## Cs3Au2O4 (No. 5)
hybrid DFT (HSE06) results
calculated minimum direct energy gap: 2.96 eV
bandgap calculated with spin–orbit coupling (SOC): 2.87 eV
calculated min. direct gap (incl. SOC): 2.90 eV